Calculated properties

SbAlPAs (space group Pmm2, no. 25)
functional: PBEsol
volume of the unit cell: 85.03 Å³
number of atoms in the cell: 4

SnGe (space group F-43m)
functional: GFN1-xTB (tight binding)
unit-cell volume: 226.2 Å³
number of formula units Z: 4